DFT results

r2SCAN+rVV10 gives Ba2BiMnS5 in #36 a bulk/shear modulus ratio of 2.17, a longitudinal acoustic velocity of 3.86 km s⁻¹, a transverse acoustic velocity of 2.07 km s⁻¹, an average speed of sound of 2.31 km s⁻¹, a Debye temperature TD of 231 K and a minimum lattice contribution to the thermal conductivity of 0.50 W/(m·K).
r²SCAN gives Ti5MnPt6 in #71 (remark: metallic, and in good metals electrons carry most of the heat) a bulk/shear modulus ratio of 2.10, a longitudinal acoustic velocity of 4.99 km s⁻¹, a transverse acoustic velocity of 2.69 km s⁻¹, an average speed of sound of 3.00 km s⁻¹, a Debye temperature TD of 361 K and a minimum lattice contribution to the thermal conductivity of 0.94 W/(m·K).
r²SCAN gives Hf6CoCu in #139 (remark: metallic, and in good metals electrons carry most of the heat) a bulk/shear modulus ratio of 1.88, a longitudinal acoustic velocity of 3.98 km s⁻¹, a transverse acoustic velocity of 2.22 km s⁻¹, an average speed of sound of 2.47 km s⁻¹, a Debye temperature TD of 275 K and a minimum lattice contribution to the thermal conductivity of 0.65 W/(m·K).
r²SCAN predicts that TaNb2Ru5 in #55 (remark: metallic, and in good metals electrons carry most of the heat) has a bulk/shear modulus ratio of 2.37, a longitudinal acoustic velocity of 5.90 km s⁻¹, a transverse acoustic velocity of 3.06 km s⁻¹, an average speed of sound of 3.43 km s⁻¹, a Debye temperature TD of 412 K and a minimum lattice contribution to the thermal conductivity of 1.1 W/(m·K).
r²SCAN gives LaNiAl11 in #12 (remark: metallic, and in good metals electrons carry most of the heat) a bulk/shear modulus ratio of 2.16, a longitudinal acoustic velocity of 6.22 km s⁻¹, a transverse acoustic velocity of 3.33 km s⁻¹, an average speed of sound of 3.72 km s⁻¹, a Debye temperature TD of 431 K and a minimum lattice contribution to the thermal conductivity of 1.1 W/(m·K).
r²SCAN predicts that MgSn(SO4)2 in C2/m has a bulk/shear modulus ratio of 1.82, a longitudinal acoustic velocity of 5.42 km s⁻¹, a transverse acoustic velocity of 3.05 km s⁻¹, an average speed of sound of 3.40 km s⁻¹, a Debye temperature TD of 429 K and a minimum lattice contribution to the thermal conductivity of 1.2 W/(m·K).
r²SCAN predicts that Er2O2(CN2) in #164 has a bulk/shear modulus ratio of 4.79, a longitudinal acoustic velocity of 4.99 km s⁻¹, a transverse acoustic velocity of 2.02 km s⁻¹, an average speed of sound of 2.28 km s⁻¹, a Debye temperature TD of 286 K and a minimum lattice contribution to the thermal conductivity of 0.89 W/(m·K).
r²SCAN gives SrBi2Al2O7 in #155 a bulk/shear modulus ratio of 2.53, a longitudinal acoustic velocity of 4.08 km s⁻¹, a transverse acoustic velocity of 2.08 km s⁻¹, an average speed of sound of 2.33 km s⁻¹, a Debye temperature TD of 272 K and a minimum lattice contribution to the thermal conductivity of 0.70 W/(m·K).
r²SCAN predicts that TiVCo2 in P4/mmm (remark: metallic, and in good metals electrons carry most of the heat) has a bulk/shear modulus ratio of 2.01, a longitudinal acoustic velocity of 6.59 km s⁻¹, a transverse acoustic velocity of 3.60 km s⁻¹, an average speed of sound of 4.02 km s⁻¹, a Debye temperature TD of 513 K and a minimum lattice contribution to the thermal conductivity of 1.4 W/(m·K).
r²SCAN gives Sc4CoAg in #216 (remark: metallic, and in good metals electrons carry most of the heat) a bulk/shear modulus ratio of 3.00, a longitudinal acoustic velocity of 4.84 km s⁻¹, a transverse acoustic velocity of 2.33 km s⁻¹, an average speed of sound of 2.62 km s⁻¹, a Debye temperature TD of 288 K and a minimum lattice contribution to the thermal conductivity of 0.72 W/(m·K).
r²SCAN predicts that Ta6MnRu in #139 (remark: metallic, and in good metals electrons carry most of the heat) has a bulk/shear modulus ratio of 2.40, a longitudinal acoustic velocity of 4.80 km s⁻¹, a transverse acoustic velocity of 2.48 km s⁻¹, an average speed of sound of 2.78 km s⁻¹, a Debye temperature TD of 325 K and a minimum lattice contribution to the thermal conductivity of 0.84 W/(m·K).
r2SCAN+U predicts that Sr4Fe3IrO12 in P4/m has a bulk/shear modulus ratio of 1.94, a longitudinal acoustic velocity of 6.58 km s⁻¹, a transverse acoustic velocity of 3.64 km s⁻¹, an average speed of sound of 4.06 km s⁻¹, a Debye temperature TD of 528 K and a minimum lattice contribution to the thermal conductivity of 1.5 W/(m·K).
r²SCAN gives LaMgAuZn in F-43m (remark: metallic, and in good metals electrons carry most of the heat) a bulk/shear modulus ratio of 3.96, a longitudinal acoustic velocity of 3.37 km s⁻¹, a transverse acoustic velocity of 1.47 km s⁻¹, an average speed of sound of 1.66 km s⁻¹, a Debye temperature TD of 175 K and a minimum lattice contribution to the thermal conductivity of 0.44 W/(m·K).
r²SCAN gives Y2AlSn2 in #71 (remark: metallic, and in good metals electrons carry most of the heat) a bulk/shear modulus ratio of 1.90, a longitudinal acoustic velocity of 4.55 km s⁻¹, a transverse acoustic velocity of 2.53 km s⁻¹, an average speed of sound of 2.82 km s⁻¹, a Debye temperature TD of 286 K and a minimum lattice contribution to the thermal conductivity of 0.62 W/(m·K).
r²SCAN predicts that Zr2TiIr9 in #123 (remark: metallic, and in good metals electrons carry most of the heat) has a bulk/shear modulus ratio of 1.77, a longitudinal acoustic velocity of 5.39 km s⁻¹, a transverse acoustic velocity of 3.06 km s⁻¹, an average speed of sound of 3.40 km s⁻¹, a Debye temperature TD of 410 K and a minimum lattice contribution to the thermal conductivity of 1.0 W/(m·K).
r²SCAN predicts that K2Na2IrO4 in #14 has a bulk/shear modulus ratio of 2.40, a longitudinal acoustic velocity of 4.23 km s⁻¹, a transverse acoustic velocity of 2.19 km s⁻¹, an average speed of sound of 2.45 km s⁻¹, a Debye temperature TD of 291 K and a minimum lattice contribution to the thermal conductivity of 0.76 W/(m·K).
r²SCAN predicts that Y3Ag3TiS8 in #166 has a bulk/shear modulus ratio of 4.19, a longitudinal acoustic velocity of 4.30 km s⁻¹, a transverse acoustic velocity of 1.83 km s⁻¹, an average speed of sound of 2.07 km s⁻¹, a Debye temperature TD of 219 K and a minimum lattice contribution to the thermal conductivity of 0.56 W/(m·K).
r²SCAN gives In2(TeO3)3 in #62 a bulk/shear modulus ratio of 1.89, a longitudinal acoustic velocity of 4.17 km s⁻¹, a transverse acoustic velocity of 2.32 km s⁻¹, an average speed of sound of 2.58 km s⁻¹, a Debye temperature TD of 314 K and a minimum lattice contribution to the thermal conductivity of 0.82 W/(m·K).
r2SCAN+U predicts that Ba8V7O22 in #12 has a bulk/shear modulus ratio of 2.15, a longitudinal acoustic velocity of 5.36 km s⁻¹, a transverse acoustic velocity of 2.87 km s⁻¹, an average speed of sound of 3.21 km s⁻¹, a Debye temperature TD of 387 K and a minimum lattice contribution to the thermal conductivity of 1.0 W/(m·K).
r2SCAN+rVV10 gives C17H18O3 in #2 a bulk/shear modulus ratio of 2.42, a longitudinal acoustic velocity of 3.96 km s⁻¹, a transverse acoustic velocity of 2.04 km s⁻¹, an average speed of sound of 2.29 km s⁻¹, a Debye temperature TD of 332 K and a minimum lattice contribution to the thermal conductivity of 1.1 W/(m·K).
r²SCAN predicts that BaY2Mg3 in #123 (remark: metallic, and in good metals electrons carry most of the heat) has a bulk/shear modulus ratio of 1.74, a longitudinal acoustic velocity of 3.95 km s⁻¹, a transverse acoustic velocity of 2.26 km s⁻¹, an average speed of sound of 2.51 km s⁻¹, a Debye temperature TD of 236 K and a minimum lattice contribution to the thermal conductivity of 0.47 W/(m·K).
r²SCAN gives HfNb3Zn8 in #156 (remark: metallic, and in good metals electrons carry most of the heat) a bulk/shear modulus ratio of 1.71, a longitudinal acoustic velocity of 5.34 km s⁻¹, a transverse acoustic velocity of 3.06 km s⁻¹, an average speed of sound of 3.40 km s⁻¹, a Debye temperature TD of 409 K and a minimum lattice contribution to the thermal conductivity of 1.0 W/(m·K).